According to r²SCAN, tetragonal ScTiSb (space group No. 139) has an energy above hull (E_hull) of 10 meV/atom, an atomization energy per atom of 4.56 eV/atom, a total density of states (TDOS) at E_F of 0.67 per eV per atom, a bare linear specific-heat coefficient γ_b of 4.77 mJ/(mol K²), a mass per unit volume of 5.59 g/cc and a formation energy with SOC of -0.803 eV/atom.